DFT results

At the r2SCAN level, RbPt$_{2}$S$_{3}$ (rubidium platinum sulfide) (space group R$\bar{3}$m, rhombohedral) (at 600 K) shows a force from third-order IFCs as % of that from second-order IFCs at classical thermal displacements of 23, a percentage of the inverse lifetime of heat-carrying phonons due to four-phonon collisions of 23 and a wave-like tunneling share of κ$_{L}$ in percent of 13.
At the r2SCAN level, SrAuF$_{6}$ (strontium gold fluoride) (space group P$\bar{1}$, triclinic) (at 300 K) shows a force from third-order IFCs as % of that from second-order IFCs at classical thermal displacements of 19, a percentage of the inverse lifetime of heat-carrying phonons due to four-phonon collisions of 13 and a wave-like tunneling share of κ$_{L}$ in percent of 15.
According to r2SCAN+U, B$_{2}$MnO$_{6}$Si (space group R$\bar{3}$, rhombohedral) (at 600 K) has a force from third-order IFCs as % of that from second-order IFCs at classical thermal displacements of 16, a percentage of the inverse lifetime of heat-carrying phonons due to four-phonon collisions of 10 and a wave-like tunneling share of κ$_{L}$ in percent of 9.
At the r2SCAN level, AsCrFeO$_{3}$Sr$_{2}$ (space group P4/nmm, tetragonal) (at 300 K) shows a force from third-order IFCs as % of that from second-order IFCs at classical thermal displacements of 16, a percentage of the inverse lifetime of heat-carrying phonons due to four-phonon collisions of 7 and a wave-like tunneling share of κ$_{L}$ in percent of 4.
At the r2SCAN level, Na4BiIn3S8 (space group R-3m) (at 300 K) shows a force from third-order IFCs as % of that from second-order IFCs at classical thermal displacements of 21 and a percentage of the inverse lifetime of heat-carrying phonons due to four-phonon collisions of 7.
According to r2SCAN, LaSiBO5 (space group P31) (at 300 K) has a force from third-order IFCs as % of that from second-order IFCs at classical thermal displacements of 13, a percentage of the inverse lifetime of heat-carrying phonons due to four-phonon collisions of 6 and a wave-like tunneling share of κ$_{L}$ in percent of 10.
According to r2SCAN, La$_{3}$BeCrS$_{7}$ (lanthanum beryllium chromium sulfide) (space group P6$_{3}$, hexagonal) (at 300 K) has a force from third-order IFCs as % of that from second-order IFCs at classical thermal displacements of 18, a percentage of the inverse lifetime of heat-carrying phonons due to four-phonon collisions of 4 and a wave-like tunneling share of κ$_{L}$ in percent of 9.
At the r2SCAN level, Ba$_{2}$NdAlO$_{5}$ (barium neodymium aluminum oxide) (space group P2$_{1}$, monoclinic) (at 300 K) shows a force from third-order IFCs as % of that from second-order IFCs at classical thermal displacements of 16, a percentage of the inverse lifetime of heat-carrying phonons due to four-phonon collisions of 21 and a wave-like tunneling share of κ$_{L}$ in percent of 48.
According to r2SCAN, Gd$_{2}$IrO$_{6}$ (gadolinium iridium oxide) (space group P2$_{1}$2$_{1}$2$_{1}$, orthorhombic) (at 300 K) has a force from third-order IFCs as % of that from second-order IFCs at classical thermal displacements of 16, a percentage of the inverse lifetime of heat-carrying phonons due to four-phonon collisions of 3 and a wave-like tunneling share of κ$_{L}$ in percent of 8.
According to r2SCAN, Ca2WO5 (space group C2) (at 300 K) has a force from third-order IFCs as % of that from second-order IFCs at classical thermal displacements of 15, a percentage of the inverse lifetime of heat-carrying phonons due to four-phonon collisions of 10 and a wave-like tunneling share of κ$_{L}$ in percent of 5.
At the r2SCAN+U level, MgCrF6 (space group R-3) (at 600 K) shows a force from third-order IFCs as % of that from second-order IFCs at classical thermal displacements of 25, a percentage of the inverse lifetime of heat-carrying phonons due to four-phonon collisions of 22 and a wave-like tunneling share of κ$_{L}$ in percent of 21.
According to r2SCAN, Fe$_{2}$La$_{2}$O$_{3}$S$_{2}$ (space group I4/mmm, tetragonal) (at 300 K) has a force from third-order IFCs as % of that from second-order IFCs at classical thermal displacements of 17, a percentage of the inverse lifetime of heat-carrying phonons due to four-phonon collisions of 16 and a wave-like tunneling share of κ$_{L}$ in percent of 7.